Calculated properties

Calculations on Cu2GeS3 in Imm2, #44 with SCAN yield a density of states within about 0.4 eV of the Fermi level of 0.116 states/eV per atom.
Calculations on AgCu4Ca2Ge3 in P-4m2, #115 with r2SCAN yield an electrons per atom (filled shells, Cu 3d) of 9.7, a band centre from the Fermi level (filled shells, Cu 3d) of -3.26 eV, an electrons per atom (filled shells, Ag 4d) of 9.8, a band centre from the Fermi level (filled shells, Ag 4d) of -5.30 eV, an electrons per atom (filled shells, Ge 4s) of 1.6 and a band centre from the Fermi level (filled shells, Ge 4s) of -8.69 eV.
With r2SCAN, we obtain for InRh2Ge in Pmmn, #59 an elastic constant (C44) of 74.5 GPa, an elastic constant (C55) of 38.0 GPa and an elastic constant (C66) of 79.4 GPa.
With r2SCAN, we obtain for ZnIrRhSi in F-43m, #216 a shear modulus of 62.3 GPa, a Young's modulus of 173 GPa, a Poisson ratio of 0.39, a density of 12.5 g/cm³, a hydrostatic bulk modulus of 251 GPa and a universal anisotropy index of 0.41.
With r2SCAN, we obtain for La2RhSi2 in C2/m a mean Bader charge (La) of 1.44 e, a mean Bader charge (Rh) of -1.23 e and a mean Bader charge (Si) of -0.83 e.
Calculations on holes in SnAuY in P63mc, #186 with r²SCAN + spin-orbit coupling (remark: The undoped crystal's own electrons and holes change the coefficient by 10 μV/K or more up to 10²⁰ per cm³ at 300 K, up to 10²⁰ at 600 K and up to 10²⁰ at 900 K, and the second set's often at heavier doping and lower temperature too. Those values, of which some even have their sign reversed, hang on the overlap, and on giving electrons and holes the same relaxation time. r2SCAN can close a real gap. HSE06 gives these bands no gap) yield a Seebeck coefficient at 300 K (doping 1e+18 per cm³) of -17 μV/K, a Seebeck coefficient at 300 K (doping 1e+19 per cm³) of -17 μV/K, a Seebeck coefficient at 300 K (doping 1e+20 per cm³) of -11 μV/K and a Seebeck coefficient at 300 K (doping 1e+21 per cm³) of 3 μV/K.
With r2SCAN, we obtain for ZnSrO2 in Pna21, #33 a field gradient Vzz (Sr) of -3.74 ×10²¹ V/m², a field gradient's asymmetry (Sr) of 0.91, a quadrupole coupling size (Sr) of 27.6 MHz, a highest NQR line (Sr) of 4.28 MHz, a field gradient Vzz (Zn) of -2.10 ×10²¹ V/m² and a field gradient's asymmetry (Zn) of 0.26.
Calculations on EuCuIn4 in Cmcm with r2SCAN yield a quadrupole coupling size (Cu) of 1.98 MHz and a highest NQR line (Cu) of 1.02 MHz.